{"formula": "zircon-type LuVO₄", "sg": "I4₁/amd", "xc": "PBE", "enthalpy of formation [eV per atom]": -2.98}
{"formula": "tetragonal strontium lanthanum silver fluoride Sr₂LaAgF₈", "sg": "I4/mmm", "xc": "MS0", "enthalpy of formation [eV per atom]": -3.57}
{"formula": "tetragonal lanthanum ruthenium zinc boride LaRuZnB₂", "sg": "I4̄m2", "xc": "r2SCAN+rVV10", "enthalpy of formation [eV per atom]": -0.20}
{"formula": "monoclinic AuRhGe₂S₆", "sg": "C2/c", "xc": "r2SCAN+rVV10", "enthalpy of formation [eV per atom]": -0.37}
{"formula": "AgSn4(PO4)6", "sg": "P-1", "xc": "r2SCAN", "enthalpy of formation [eV per atom]": -2.09}
{"formula": "In5Sb3Se3", "sg": "Pmm2", "xc": "r2SCAN+SOC", "enthalpy of formation [eV per atom]": -0.41}
{"formula": "La3Ru7", "sg": "P63/mcm", "xc": "r2SCAN", "enthalpy of formation [eV per atom]": 0.14}
{"formula": "tetragonal Ba₄AsP", "sg": "P4/mmm", "xc": "HSE06", "enthalpy of formation [eV per atom]": -0.98}